First-principles data

Compound  Space group  Functional  Enthalpy of formation [eV atom⁻¹]
Nb5Ga2As  I4/mcm, no. 140  DFT-r2SCAN  -0.54